LiSi3N4 (Cmc21, #36) by r2SCAN, harmonic -> upper-to-lower edge frequency ratio of the lowest phonon band gap (r2SCAN, 1 if no gap) 1.01, r2SCAN zero-point vibrational energy 105.4 meV/atom, vibrational entropy S_vib at 298 K (r2SCAN) 81.6 J/(mol K)
ScGe2 (Cmcm) by r2SCAN, harmonic -> upper-to-lower edge frequency ratio of the lowest phonon band gap (r2SCAN, 1 if no gap) 1, r2SCAN zero-point vibrational energy 30.7 meV/atom, vibrational entropy S_vib at 298 K (r2SCAN) 99.3 J/(mol K)
Ca2HgZnS4 (I-42m), element: Zn by r2SCAN, harmonic -> upper-to-lower edge frequency ratio of the lowest phonon band gap (r2SCAN, 1 if no gap) 1.05, r2SCAN zero-point vibrational energy 33.6 meV/atom, vibrational entropy S_vib at 298 K (r2SCAN) 280.8 J/(mol K), mean vibration frequency of zinc atoms with the r²SCAN meta-GGA 136 cm^-1, r²SCAN average force constant of zinc 91 N/m, RMS displacement of Zn along one axis at 0 K (r2SCAN) 0.0516 Å
Hf4In2Na3N8F (P-3m1, #164) by r2SCAN, harmonic -> upper-to-lower edge frequency ratio of the lowest phonon band gap (r2SCAN, 1 if no gap) 1, r2SCAN zero-point vibrational energy 58.4 meV/atom, vibrational entropy S_vib at 298 K (r2SCAN) 396 J/(mol K)
ordered Ta0.5Nb0.5C (R-3m, #166) by r2SCAN, harmonic -> upper-to-lower edge frequency ratio of the lowest phonon band gap (r2SCAN, 1 if no gap) 2.32, r2SCAN zero-point vibrational energy 69.7 meV/atom, vibrational entropy S_vib at 298 K (r2SCAN) 39.2 J/(mol K)
Ta4HfIn4Ba7O24 (R3m, #160) by r2SCAN, harmonic -> upper-to-lower edge frequency ratio of the lowest phonon band gap (r2SCAN, 1 if no gap) 1.09, r2SCAN zero-point vibrational energy 53.6 meV/atom, vibrational entropy S_vib at 298 K (r2SCAN) 1012 J/(mol K)
magnesium metaborate (MgB2O4) (Pbcn, #60) by r2SCAN, harmonic -> upper-to-lower edge frequency ratio of the lowest phonon band gap (r2SCAN, 1 if no gap) 1.06, r2SCAN zero-point vibrational energy 114.4 meV/atom, vibrational entropy S_vib at 298 K (r2SCAN) 91.0 J/(mol K)
yttrium oxytungstate (Y2WO6) (P42/mnm, #136) by r2SCAN, harmonic -> upper-to-lower edge frequency ratio of the lowest phonon band gap (r2SCAN, 1 if no gap) 1.09, r2SCAN zero-point vibrational energy 64.4 meV/atom, vibrational entropy S_vib at 298 K (r2SCAN) 184.5 J/(mol K); vs experiment: Y2WO6 (P2/c): standard entropy = 155 J/(mol K)
Ba2Ru3O8 (C2/m) by harmonic phonons (r2SCAN, with PBEsol+U's Born charges) -> upper-to-lower edge frequency ratio of the lowest phonon band gap (r2SCAN, 1 if no gap) 1, r2SCAN zero-point vibrational energy 61.0 meV/atom, vibrational entropy S_vib at 298 K (r2SCAN) 281 J/(mol K), harmonic heat capacity at 298 K by r2SCAN 256 J/(mol K)
LaTiNbO6 (P3) by r2SCAN, harmonic -> upper-to-lower edge frequency ratio of the lowest phonon band gap (r2SCAN, 1 if no gap) 1.04, r2SCAN zero-point vibrational energy 65.9 meV/atom, vibrational entropy S_vib at 298 K (r2SCAN) 185.4 J/(mol K), volumetric lattice heat capacity CV/V at 298 K from r2SCAN harmonic phonons 2.337 MJ/(m³·K)
gallium sesquioxide (Ga2O3) (Im-3m, #229) by r2SCAN, harmonic -> upper-to-lower edge frequency ratio of the lowest phonon band gap (r2SCAN, 1 if no gap) 1, r2SCAN zero-point vibrational energy 68.2 meV/atom, vibrational entropy S_vib at 298 K (r2SCAN) 90.5 J/(mol K); vs experiment: Ga2O3 (β, C2/m): standard entropy = 20.31 cal/(mol K) (298 K)
Be4LiN3 (P21, #4) by r2SCAN, harmonic -> upper-to-lower edge frequency ratio of the lowest phonon band gap (r2SCAN, 1 if no gap) 1, r2SCAN zero-point vibrational energy 110.8 meV/atom, vibrational entropy S_vib at 298 K (r2SCAN) 66.4 J/(mol K)
Nb3Ba4O10 (I4/mmm, #139) by r2SCAN, harmonic -> upper-to-lower edge frequency ratio of the lowest phonon band gap (r2SCAN, 1 if no gap) 1, r2SCAN zero-point vibrational energy 54.0 meV/atom, vibrational entropy S_vib at 298 K (r2SCAN) 400 J/(mol K)
HgMg2Se3 (Cc, #9), element: Hg by r2SCAN+rVV10, harmonic -> upper-to-lower edge frequency ratio of the lowest phonon band gap (r2SCAN, 1 if no gap) 1.54, r2SCAN zero-point vibrational energy 30.2 meV/atom, vibrational entropy S_vib at 298 K (r2SCAN) 229.8 J/(mol K), mean vibration frequency of mercury atoms with the r²SCAN meta-GGA 59 cm^-1, r²SCAN average force constant of mercury 69 N/m
HfGe2O6 (C2/c, #15) by r2SCAN, harmonic -> upper-to-lower edge frequency ratio of the lowest phonon band gap (r2SCAN, 1 if no gap) 1.02, r2SCAN zero-point vibrational energy 75.2 meV/atom, vibrational entropy S_vib at 298 K (r2SCAN) 176.4 J/(mol K)
PbBaSi2O6 (Cmcm, #63) by r2SCAN, harmonic -> upper-to-lower edge frequency ratio of the lowest phonon band gap (r2SCAN, 1 if no gap) 1.06, r2SCAN zero-point vibrational energy 77.7 meV/atom, vibrational entropy S_vib at 298 K (r2SCAN) 222 J/(mol K)
TaMg3ON3 (R3m, #160) by r2SCAN, harmonic -> upper-to-lower edge frequency ratio of the lowest phonon band gap (r2SCAN, 1 if no gap) 1.15, r2SCAN zero-point vibrational energy 74.9 meV/atom, vibrational entropy S_vib at 298 K (r2SCAN) 121.6 J/(mol K)
CsK2Fe8Te8 (Immm) by r2SCAN, harmonic -> upper-to-lower edge frequency ratio of the lowest phonon band gap (r2SCAN, 1 if no gap) 1, r2SCAN zero-point vibrational energy 23.2 meV/atom, vibrational entropy S_vib at 298 K (r2SCAN) 794 J/(mol K)
elemental bismuth (Bi) (I-43d, #220) by r2SCAN+rVV10, harmonic -> upper-to-lower edge frequency ratio of the lowest phonon band gap (r2SCAN, 1 if no gap) 1, r2SCAN zero-point vibrational energy 9.1 meV/atom, vibrational entropy S_vib at 298 K (r2SCAN) 63.2 J/(mol K); vs experiment: Bi (metallic, R-3m): standard entropy = 13.6 cal/(mol K) (298 K)
Ga4Hg2GeSiP8 (Pm, #6) by r2SCAN, harmonic -> upper-to-lower edge frequency ratio of the lowest phonon band gap (r2SCAN, 1 if no gap) 1.08, r2SCAN zero-point vibrational energy 45.0 meV/atom, vibrational entropy S_vib at 298 K (r2SCAN) 448 J/(mol K)
Hf2RbN3 (I4/mmm, #139) by r2SCAN, harmonic -> upper-to-lower edge frequency ratio of the lowest phonon band gap (r2SCAN, 1 if no gap) 1.04, r2SCAN zero-point vibrational energy 59.3 meV/atom, vibrational entropy S_vib at 298 K (r2SCAN) 140.4 J/(mol K)
Y3Cu4Ge4 (Immm), element: Y by r2SCAN, harmonic -> upper-to-lower edge frequency ratio of the lowest phonon band gap (r2SCAN, 1 if no gap) 1, r2SCAN zero-point vibrational energy 28.4 meV/atom, vibrational entropy S_vib at 298 K (r2SCAN) 382 J/(mol K), mean vibration frequency of yttrium atoms with the r²SCAN meta-GGA 151 cm^-1, r²SCAN average force constant of yttrium 129 N/m, RMS displacement of Y along one axis at 0 K (r2SCAN) 0.0374 Å
Tl2AuLa (I4/mmm, #139) by r2SCAN, harmonic -> upper-to-lower edge frequency ratio of the lowest phonon band gap (r2SCAN, 1 if no gap) 1.34, r2SCAN zero-point vibrational energy 12.1 meV/atom, vibrational entropy S_vib at 298 K (r2SCAN) 225.6 J/(mol K)
Pd2RhTh (P4/mmm, #123) by r2SCAN+rVV10, harmonic -> upper-to-lower edge frequency ratio of the lowest phonon band gap (r2SCAN, 1 if no gap) 1, r2SCAN zero-point vibrational energy 22.0 meV/atom, vibrational entropy S_vib at 298 K (r2SCAN) 161.2 J/(mol K)
SrNb2O6 (P21/c) by r2SCAN, harmonic -> upper-to-lower edge frequency ratio of the lowest phonon band gap (r2SCAN, 1 if no gap) 1.06, r2SCAN zero-point vibrational energy 66.7 meV/atom, vibrational entropy S_vib at 298 K (r2SCAN) 175.5 J/(mol K); vs experiment: standard entropy = 173.9 J/(mol K) (298.15 K, low-temperature heat capacity)
ordered Mg0.75Hg0.25Te (P-43m, #215) by r2SCAN+rVV10, harmonic -> upper-to-lower edge frequency ratio of the lowest phonon band gap (r2SCAN, 1 if no gap) 1.73, r2SCAN zero-point vibrational energy 26.3 meV/atom, vibrational entropy S_vib at 298 K (r2SCAN) 83.8 J/(mol K)
HfSc2MgTe6 (P-31m, #162) by r2SCAN+rVV10, harmonic -> upper-to-lower edge frequency ratio of the lowest phonon band gap (r2SCAN, 1 if no gap) 1.08, r2SCAN zero-point vibrational energy 24.1 meV/atom, vibrational entropy S_vib at 298 K (r2SCAN) 401 J/(mol K)
Al2Ru2Ca2B (I4/mmm, #139) by r2SCAN+rVV10, harmonic -> upper-to-lower edge frequency ratio of the lowest phonon band gap (r2SCAN, 1 if no gap) 1.03, r2SCAN zero-point vibrational energy 46.8 meV/atom, vibrational entropy S_vib at 298 K (r2SCAN) 181.3 J/(mol K)
Sr2O(CN2) (R-3m) by r2SCAN, harmonic -> upper-to-lower edge frequency ratio of the lowest phonon band gap (r2SCAN, 1 if no gap) 1.56, r2SCAN zero-point vibrational energy 77.9 meV/atom, vibrational entropy S_vib at 298 K (r2SCAN) 141.6 J/(mol K)
PdTa (P4/nmm, #129) by r2SCAN, harmonic -> upper-to-lower edge frequency ratio of the lowest phonon band gap (r2SCAN, 1 if no gap) 1, r2SCAN zero-point vibrational energy 25.7 meV/atom, vibrational entropy S_vib at 298 K (r2SCAN) 73.8 J/(mol K)
PdSr (Cmcm, #63) by r2SCAN, harmonic -> upper-to-lower edge frequency ratio of the lowest phonon band gap (r2SCAN, 1 if no gap) 1, r2SCAN zero-point vibrational energy 17.6 meV/atom, vibrational entropy S_vib at 298 K (r2SCAN) 92.6 J/(mol K)
Co3Ni (P63/mmc) by r2SCAN, harmonic -> upper-to-lower edge frequency ratio of the lowest phonon band gap (r2SCAN, 1 if no gap) 1, r2SCAN zero-point vibrational energy 40.2 meV/atom, vibrational entropy S_vib at 298 K (r2SCAN) 104.0 J/(mol K)